## In₂Al₂PAs₃ [R3m, no. 160]
PET-OMAD-S (machine-learned potential) results
unit cell volume (hexagonal axes): 594.9 Å³
number of formula units Z: 3
volume per atom: 24.79 Å³

## HfVSe₄ [P2/m, no. 10]
PBE+D3(BJ) results
cell volume V: 128.6 Å³
number of formula units Z: 1
volume per atom: 21.43 Å³

## TaNiAl₂ [I4/mmm, no. 139]
PET-OMat-S (machine-learned potential) results
unit cell volume (Z = 2): 118.8 Å³

## IrCo4 [I4/m]
PBEsol results
unit cell volume (10 atoms): 110.2 Å³